{"formula": "tetragonal barium aluminum tantalate (Ba₂AlTaO₆)", "sg": "No. 123", "xc": "PBEsol", "lowest optical phonon at the zone centre (negative if imaginary) [cm⁻¹]": 106.4, "mean linear thermal expansion coefficient at 300 K [10⁻⁶/K]": 8.829, "mean Grüneisen parameter at 300 K": 1.723, "heat capacity at constant pressure at 300 K [J/(mol K)]": 203.8, "entropy at 298.15 K [J/(mol K)]": 215.6}
{"formula": "tetragonal Ba₂SrTe₂", "sg": "No. 127", "xc": "r²SCAN+rVV10", "energy above hull [meV/atom]": 47, "cohesive energy [eV/atom]": 3.93, "states at Fermi level [per eV per atom]": 0.19, "unenhanced Sommerfeld coefficient [mJ/(mol K²)]": 2.30, "density [g/cm³]": 5.15, "formation energy with spin-orbit coupling [eV/atom]": -1.639}
{"formula": "LaAsS", "sg": "Pnma", "xc": "r2SCAN", "vibrational entropy (50 K) [J/(mol K)]": 9.9, "vibrational entropy (100 K) [J/(mol K)]": 34.5, "vibrational entropy (200 K) [J/(mol K)]": 75.3, "vibrational entropy (298 K) [J/(mol K)]": 102.6, "vibrational entropy (600 K) [J/(mol K)]": 153.6, "vibrational entropy (1000 K) [J/(mol K)]": 191.4}
{"formula": "tetragonal SRO327 (Sr₃Ru₂O₇)", "sg": "No. 139", "case": "+1.8% shear deformation between [110] and [001]", "xc": "PBEsol+DMFT", "electronic heat capacity coefficient γ [mJ/(mol K²)]": 58.62, "experimental value": "unstrained Sr3Ru2O7 (Ccce): Sommerfeld coefficient = 220 mJ/(mol K²) (zero field, specific heat)"}
{"formula": "ScNi2Ga", "sg": "Fm-3m", "xc": "r2SCAN", "energy above hull [meV/atom]": 26, "cohesive energy [eV/atom]": 4.60, "states at Fermi level [per eV per atom]": 0.57, "unenhanced Sommerfeld coefficient [mJ/(mol K²)]": 5.40, "density [g/cm³]": 7.18}
{"formula": "CoB", "sg": "I41/amd", "case": "double counting: fixed, bands: r2scan, kelvin: 600", "xc": "r²SCAN+DMFT at 600 K with a fixed double counting, paramagnetic", "paramagnet's gap by DMFT [eV]": 0.0, "mass enhancement by DMFT": 1.32, "electronic heat capacity coefficient γ by DMFT, per formula unit [mJ/(mol K²)]": 3.5, "paramagnet's largest lasting local moment along one axis by DMFT [μB]": 0.12, "largest instantaneous local moment along one axis by DMFT [μB]": 1.39, "experimental value": "CoB (Pnma): band gap = 0 eV (a metal, no gap), Sommerfeld coefficient = 0.66 mJ/(mol K²)"}
{"formula": "tetragonal V₂MoAl", "sg": "No. 131", "xc": "PBEsol+DMFT", "electronic heat capacity coefficient γ [mJ/(mol K²)]": 16.276}
{"formula": "trigonal NaNpPd₂P₂", "sg": "No. 164", "xc": "r2SCAN", "energy above hull [meV/atom]": 0.0, "cohesive energy [eV/atom]": 4.28, "states at Fermi level [per eV per atom]": 0.39, "unenhanced Sommerfeld coefficient [mJ/(mol K²)]": 5.52, "density [g/cm³]": 7.56, "formation energy with spin-orbit coupling [eV/atom]": -0.856}
{"formula": "Ni2AuZn", "sg": "P4/mmm", "case": "at 7.5 GPa", "xc": "PBEsol+DMFT", "electronic heat capacity coefficient γ [mJ/(mol K²)]": 20.904}
{"formula": "La4As2PS", "sg": "P2/m", "xc": "r²SCAN+rVV10", "energy above hull [meV/atom]": 7, "cohesive energy [eV/atom]": 5.73, "states at Fermi level [per eV per atom]": 0.25, "unenhanced Sommerfeld coefficient [mJ/(mol K²)]": 4.72, "density [g/cm³]": 5.71}
{"formula": "monoclinic Ba₅SrAu₅", "sg": "No. 12", "xc": "r2SCAN", "energy above hull [meV/atom]": 35, "cohesive energy [eV/atom]": 3.35, "states at Fermi level [per eV per atom]": 0.62, "unenhanced Sommerfeld coefficient [mJ/(mol K²)]": 16.2, "density [g/cm³]": 6.77, "formation energy with spin-orbit coupling [eV/atom]": -0.689}
{"formula": "NiAs-type nickel monoselenide (NiSe)", "xc": "r2SCAN", "vibrational entropy (50 K) [J/(mol K)]": 5.6, "vibrational entropy (100 K) [J/(mol K)]": 22.2, "vibrational entropy (200 K) [J/(mol K)]": 50.0, "vibrational entropy (298 K) [J/(mol K)]": 68.4, "vibrational entropy (600 K) [J/(mol K)]": 102.4, "vibrational entropy (1000 K) [J/(mol K)]": 127.6, "experimental value": "NiSe (phase not stated): standard entropy = 75.2 J/(mol K) (298 K)"}
{"formula": "tetragonal GaSn₂Ge", "sg": "No. 122", "xc": "r2SCAN", "energy above hull [meV/atom]": 97, "cohesive energy [eV/atom]": 3.21, "states at Fermi level [per eV per atom]": 0.51, "unenhanced Sommerfeld coefficient [mJ/(mol K²)]": 4.84, "density [g/cm³]": 5.44, "formation energy with spin-orbit coupling [eV/atom]": 0.095}
{"formula": "orthorhombic Sr₄Pd₅PtP₆", "sg": "No. 71", "xc": "r2SCAN", "energy above hull [meV/atom]": 24, "cohesive energy [eV/atom]": 4.37, "states at Fermi level [per eV per atom]": 0.31, "unenhanced Sommerfeld coefficient [mJ/(mol K²)]": 11.7, "density [g/cm³]": 6.88, "formation energy with spin-orbit coupling [eV/atom]": -1.006}
{"formula": "rhombohedral Ca₂Cu₅Zn₁₂", "sg": "No. 166", "xc": "r2SCAN", "energy above hull [meV/atom]": 3, "cohesive energy [eV/atom]": 2.38, "states at Fermi level [per eV per atom]": 0.30, "unenhanced Sommerfeld coefficient [mJ/(mol K²)]": 13.3, "density [g/cm³]": 6.88}
{"formula": "monoclinic Ba₃Ag₂Ga₄", "sg": "No. 12", "xc": "r2SCAN", "energy above hull [meV/atom]": 60, "cohesive energy [eV/atom]": 3.00, "states at Fermi level [per eV per atom]": 0.55, "unenhanced Sommerfeld coefficient [mJ/(mol K²)]": 11.79, "density [g/cm³]": 5.71}
{"formula": "monoclinic Rh₄Sn₃As", "sg": "No. 6", "xc": "r2SCAN", "energy above hull [meV/atom]": 33, "cohesive energy [eV/atom]": 4.80, "states at Fermi level [per eV per atom]": 0.48, "unenhanced Sommerfeld coefficient [mJ/(mol K²)]": 9.04, "density [g/cm³]": 9.81, "formation energy with spin-orbit coupling [eV/atom]": -0.497}
{"formula": "trigonal Ta₂W₃Ti₄", "sg": "No. 164", "xc": "PBEsol+DMFT", "electronic heat capacity coefficient γ [mJ/(mol K²)]": 34.452}
{"formula": "cubic MnRuRhSb", "sg": "No. 216", "xc": "r2SCAN", "energy above hull [meV/atom]": 16, "cohesive energy [eV/atom]": 4.75, "states at Fermi level [per eV per atom]": 0.36, "unenhanced Sommerfeld coefficient [mJ/(mol K²)]": 3.40, "density [g/cm³]": 10.41, "formation energy with spin-orbit coupling [eV/atom]": -0.364}
{"formula": "orthorhombic Li₃RhH₄", "sg": "No. 63", "xc": "r2SCAN", "vibrational entropy (50 K) [J/(mol K)]": 7.2, "vibrational entropy (100 K) [J/(mol K)]": 26.4, "vibrational entropy (200 K) [J/(mol K)]": 71.2, "vibrational entropy (298 K) [J/(mol K)]": 110.4, "vibrational entropy (600 K) [J/(mol K)]": 204.0, "vibrational entropy (1000 K) [J/(mol K)]": 289.6}
{"formula": "La2PdGa", "sg": "Amm2", "xc": "r2SCAN", "energy above hull [meV/atom]": 61, "cohesive energy [eV/atom]": 4.41, "states at Fermi level [per eV per atom]": 1.19, "unenhanced Sommerfeld coefficient [mJ/(mol K²)]": 11.24, "density [g/cm³]": 7.02}
{"formula": "CrIr2Zn", "sg": "P4/mmm", "xc": "r2SCAN", "energy above hull [meV/atom]": 20, "cohesive energy [eV/atom]": 5.06, "states at Fermi level [per eV per atom]": 0.58, "unenhanced Sommerfeld coefficient [mJ/(mol K²)]": 5.44, "density [g/cm³]": 15.33, "formation energy with spin-orbit coupling [eV/atom]": -0.246}
{"formula": "tetragonal MgTaNi₂", "sg": "No. 123", "xc": "r2SCAN", "lowest optical phonon at the zone centre (negative if imaginary) [cm⁻¹]": 145.4, "mean linear thermal expansion coefficient at 300 K [10⁻⁶/K]": 7.468, "mean Grüneisen parameter at 300 K": 0.965, "heat capacity at constant pressure at 300 K [J/(mol K)]": 96.44, "entropy at 298.15 K [J/(mol K)]": 134.64}
{"formula": "tetragonal Sr₂Pt₄SnGe₃", "sg": "No. 115", "xc": "r2SCAN", "energy above hull [meV/atom]": 26, "cohesive energy [eV/atom]": 4.95, "states at Fermi level [per eV per atom]": 0.41, "unenhanced Sommerfeld coefficient [mJ/(mol K²)]": 9.7, "density [g/cm³]": 10.46, "formation energy with spin-orbit coupling [eV/atom]": -0.808}